* Mg2TeSe (space group P-4m2): r2SCAN magnetic moment 0.00 μB per formula unit
* Cs2BiCu3S4 (space group P2_13): r²SCANh magnetic moment 0.00 μB per formula unit
* NiFe (space group R-3m): LDA magnetic moment 2.82 μB per formula unit
* CsTl2CeBr6 (space group P2_1/c): r²SCAN+U magnetic moment 1.0 μB per formula unit